## RbBF4 in F-43m
r2SCAN results
cell volume V: 397.2 Å³
number of atoms in the cell: 24

## AgAlCu₂ in P3m1, #156
PET-MAD-S 1.6 (machine-learned potential) results
unit cell volume: 163.7 Å³
number of formula units Z: 3

## ordered Mg₀.₆Zn₀.₄ in Immm, #71
r2SCAN results
cell volume V (10 atoms): 190.8 Å³

## F₆KLiNaTl in P2₁, #4
r2SCAN results
conventional cell volume (Z = 2): 295.4 Å³

## C10H8N2 in P21/c
r²SCAN+D3(BJ) results
unit cell volume (40 atoms): 406.0 Å³

## Ag₂Au₃BiIn₂ in Fmmm, #69
PBEsol results
unit cell volume: 1269 Å³
number of atoms in the cell: 64

## AgH₄Li₃ in Pmn2₁, #31
r2SCAN results
unit cell volume (Z = 2): 162.4 Å³

## rock-salt cadmium selenide
optB88-vdW results
unit cell volume (Z = 4): 191.7 Å³

## fcc tin
PET-MAD-S 1.6 (machine-learned potential) results
volume of the conventional unit cell (4 atoms): 108.7 Å³
volume per atom: 27.18 Å³

## double perovskite La₂MgO₆Zr
HSE06 results
volume of the unit cell: 264.0 Å³
number of formula units Z: 2

## TaNbSb2O10 in Pm
SevenNet-l3i5 (machine-learned potential) results
volume of the unit cell: 199.2 Å³
number of atoms in the cell: 14
volume per atom: 14.23 Å³

## Heusler GaHfPd₂
LAK results
cell volume (Z = 4): 270.9 Å³

## Na3VO4 in Pmn21
r2SCAN results
unit cell volume (16 atoms): 235.0 Å³
volume per atom: 14.69 Å³

## GeO₃Y in P3̄1m, #162
r2SCAN results
unit-cell volume (10 atoms): 159.7 Å³
volume per atom: 15.97 Å³

## SrV2O4 in Pmmn
r²SCAN+U results
conventional cell volume: 360.9 Å³
number of atoms in the cell: 28

## HfO₆Zr₂ in I4/mmm, #139
SevenNet-l3i5 (machine-learned potential) results
unit cell volume (18 atoms): 202.0 Å³
volume per atom: 11.22 Å³